Computed values

We ran DFT-PBEsol on Sc3TiCu4 (space group P4/mmm, tetragonal) and found that its lowest Γ-point phonon frequency excluding acoustic modes (imaginary reported as negative) is 72.79 cm⁻¹.